Computed values

1. ordered Hg0.25Cd0.75Te (space group I-42m, No. 121), iron incorporated on the cadmium sublattice, Wyckoff site 2b, x = 0, y = 0, z = 0.5, growth conditions minimizing the defect formation energy: r2SCAN+rVV10 with HSE06 band edges E_f(q = +1, E_F = E_VBM) 0.11 eV, E_f(q = 0, E_F = E_VBM) 0.45 eV, E_f(q = -1, E_F = E_VBM) 1.76 eV
2. Sr2GaNbO6 (space group I4/m, No. 87), lithium incorporated on the strontium sublattice, under the most favorable growth conditions for the defect: r2SCAN with HSE06 band edges (remark: further charges may be stable) E_f(q = +1, E_F = E_VBM) 2.24 eV, E_f(q = 0, E_F = E_VBM) 2.66 eV, E_f(q = -1, E_F = E_VBM) 3.34 eV
3. alpha-CaH2, indium incorporated on the calcium sublattice, under the most favorable growth conditions for the defect: r2SCAN with HSE06 band edges (remark: further charges may be stable) E_f(q = +1, E_F = E_VBM) 1.41 eV, E_f(q = 0, E_F = E_VBM) 3.93 eV, E_f(q = -1, E_F = E_VBM) 6.26 eV
4. PtS2 (space group R-3m, No. 166), vacancy on the sulfur sublattice, under the most favorable growth conditions for the defect: r2SCAN+rVV10 with HSE06 band edges E_f(q = +1, E_F = E_VBM) 1.45 eV, E_f(q = 0, E_F = E_VBM) 1.83 eV, E_f(q = -1, E_F = E_VBM) 3.17 eV, E_f(q = -2, E_F = E_VBM) 4.92 eV, E_f(q = -3, E_F = E_VBM) 7.06 eV, E_f(q = -4, E_F = E_VBM) 9.40 eV
5. Ca2GeSiN4 (space group I-4, No. 82), aluminum incorporated on the silicon sublattice, chemical potentials set by the host's decomposition products: r2SCAN with HSE06 band edges E_f(q = +3, E_F = E_VBM) 1.62 eV, E_f(q = +2, E_F = E_VBM) 1.45 eV, E_f(q = 0, E_F = E_VBM) 2.13 eV, E_f(q = -1, E_F = E_VBM) 2.97 eV
6. PtO2 (space group P63mc), interstitial Li, in equilibrium with the phases into which the crystal would decompose: r2SCAN+rVV10 with HSE06 band edges (remark: further charges may be stable) E_f(q = +1, E_F = E_VBM) -0.46 eV, E_f(q = 0, E_F = E_VBM) 2.14 eV
7. CuScSb2S5 (space group Cmc21), Mg on Sc's site, in the growth that favours it most: r2SCAN+rVV10 with HSE06 band edges (remark: further charges may be stable) E_f(q = +1, E_F = E_VBM) 1.63 eV, E_f(q = 0, E_F = E_VBM) 1.16 eV, E_f(q = -1, E_F = E_VBM) 1.22 eV
8. double perovskite La2MgGeO6, vacancy on the germanium sublattice, under the most favorable growth conditions for the defect: r2SCAN with HSE06 band edges (remark: further charges may be stable) E_f(q = +4, E_F = E_VBM) 1.98 eV, E_f(q = +3, E_F = E_VBM) 2.64 eV, E_f(q = +2, E_F = E_VBM) 3.74 eV, E_f(q = 0, E_F = E_VBM) 6.47 eV, E_f(q = -2, E_F = E_VBM) 9.63 eV, E_f(q = -3, E_F = E_VBM) 11.29 eV
9. KErO2 (space group R-3m, No. 166), vacancy on the potassium sublattice, under the most favorable growth conditions for the defect: r2SCAN with HSE06 band edges (remark: further charges may be stable) E_f(q = +1, E_F = E_VBM) 2.10 eV, E_f(q = 0, E_F = E_VBM) 1.64 eV, E_f(q = -1, E_F = E_VBM) 2.58 eV
10. ordered Sc0.125Ga0.875N (space group Cm, No. 8), gallium on the nitrogen site, at (0.69, 0, 0.0) on Wyckoff site 2a, growth optimized to form this defect: r2SCAN with HSE06 band edges (remark: further charges may be stable) E_f(q = +3, E_F = E_VBM) 0.37 eV, E_f(q = +1, E_F = E_VBM) 2.92 eV, E_f(q = 0, E_F = E_VBM) 4.84 eV, E_f(q = -1, E_F = E_VBM) 7.43 eV
11. Ag2SnSe3 (space group Imm2, No. 44), chromium incorporated on the tin sublattice, under the most favorable growth conditions for the defect: r2SCAN+rVV10 with HSE06 band edges E_f(q = +1, E_F = E_VBM) 1.74 eV, E_f(q = 0, E_F = E_VBM) 1.32 eV, E_f(q = -1, E_F = E_VBM) 1.67 eV
12. Mg2HgCdS4 (space group I-42m, No. 121), vacancy on the magnesium sublattice, under the most favorable growth conditions for the defect: r2SCAN with HSE06 band edges (remark: further charges may be stable) E_f(q = +4, E_F = E_VBM) 0.30 eV, E_f(q = +3, E_F = E_VBM) 0.40 eV, E_f(q = +2, E_F = E_VBM) 0.54 eV, E_f(q = 0, E_F = E_VBM) 2.44 eV, E_f(q = -1, E_F = E_VBM) 3.44 eV, E_f(q = -2, E_F = E_VBM) 4.89 eV
13. B6As (space group R-3m), Te on As's site, in the growth that favours it most: r2SCAN with HSE06 band edges (remark: further charges may be stable) E_f(q = +1, E_F = E_VBM) -0.97 eV, E_f(q = 0, E_F = E_VBM) 1.83 eV, E_f(q = -1, E_F = E_VBM) 5.59 eV
14. CuZn2GaS4 (space group I-42m), Cu vacancy, in the growth that favours it most: r2SCAN with HSE06 band edges E_f(q = 0, E_F = E_VBM) 1.00 eV, E_f(q = -1, E_F = E_VBM) 1.11 eV
15. Ag2GeTe2S (space group Cmc21, No. 36), nickel incorporated on the germanium sublattice, under the most favorable growth conditions for the defect: r2SCAN+rVV10 with HSE06 band edges (remark: further charges may be stable) E_f(q = 0, E_F = E_VBM) 1.35 eV, E_f(q = -1, E_F = E_VBM) 1.41 eV, E_f(q = -2, E_F = E_VBM) 1.90 eV, E_f(q = -3, E_F = E_VBM) 2.67 eV, E_f(q = -4, E_F = E_VBM) 3.67 eV
16. Ca3Al2P4 (space group C2/c, No. 15), vacancy on the aluminum sublattice, under the most favorable growth conditions for the defect: r2SCAN with HSE06 band edges (remark: further charges may be stable) E_f(q = +3, E_F = E_VBM) 1.60 eV, E_f(q = +2, E_F = E_VBM) 1.79 eV, E_f(q = +1, E_F = E_VBM) 1.82 eV, E_f(q = 0, E_F = E_VBM) 2.80 eV, E_f(q = -1, E_F = E_VBM) 2.98 eV, E_f(q = -2, E_F = E_VBM) 4.00 eV